[r2SCAN+rVV10] triclinic C5H14Cl4N3Sb [No. 2]: per-atom electron population of the occupied Sb(5p) states = 1.6, normalized first moment of the occupied Sb 5p projected density of states about the VBM = -3.51 eV, per-atom electron population of the occupied C(2p) states = 2.9, normalized first moment of the occupied C 2p projected density of states about the VBM = -5.17 eV, per-atom electron population of the occupied Cl(3p) states = 5.5, normalized first moment of the occupied Cl 3p projected density of states about the VBM = -1.98 eV
[r2SCAN] monoclinic LaNi3Zn9 [No. 12]: per-atom electron population of the occupied La(5d) states = 3.2, La 5d-band center vs. E_F (occupied states) = -2.42 eV, per-atom electron population of the occupied La(4f) states = 0.2, La 4f-band center vs. E_F (occupied states) = -2.02 eV, per-atom electron population of the occupied Ni(3d) states = 9.0, Ni 3d-band center vs. E_F (occupied states) = -1.76 eV
[r2SCAN] tetragonal UFe4Al8 [No. 139]: per-atom electron population of the occupied Al(3p) states = 2.2, Al 3p-band center vs. E_F (occupied states) = -3.74 eV
[r2SCAN] monoclinic Ru2Zn6Ge [No. 12]: per-atom electron population of the occupied Ru(4d) states = 7.9, Ru 4d-band center vs. E_F (occupied states) = -2.35 eV, per-atom electron population of the occupied Zn(3d) states = 10, Zn 3d-band center vs. E_F (occupied states) = -7.78 eV, per-atom electron population of the occupied Ge(4s) states = 1.5, Ge 4s-band center vs. E_F (occupied states) = -9.79 eV
[r2SCAN] hexagonal BaAg3Ga2 [No. 191]: per-atom electron population of the occupied Ga(4p) states = 2.5, Ga 4p-band center vs. E_F (occupied states) = -2.91 eV
[r2SCAN] orthorhombic CaMg14Bi [No. 38]: per-atom electron population of the occupied Bi(6s) states = 1.9, Bi 6s-band center vs. E_F (occupied states) = -11.42 eV, per-atom electron population of the occupied Bi(6p) states = 4.7, Bi 6p-band center vs. E_F (occupied states) = -3.10 eV
[r2SCAN] rhombohedral MgAl2O4 [No. 160]: per-atom electron population of the occupied Al(3p) states = 0.7, normalized first moment of the occupied Al 3p projected density of states about the VBM = -3.57 eV, per-atom electron population of the occupied O(2p) states = 5.3, normalized first moment of the occupied O 2p projected density of states about the VBM = -2.45 eV
[r2SCAN] orthorhombic CaAgZn10 [No. 47]: per-atom electron population of the occupied Ag(4d) states = 9.9, Ag 4d-band center vs. E_F (occupied states) = -4.78 eV, per-atom electron population of the occupied Zn(3d) states = 10, Zn 3d-band center vs. E_F (occupied states) = -7.88 eV